VMo2O8 (space group P-3m1, #164) | SCAN (remark: another spin order may be lower) | net moment per formula unit 1.00 μB
Hg7F12 (space group P4/mmm) | DFT-r2SCAN | total spin moment per formula unit 0.00 μB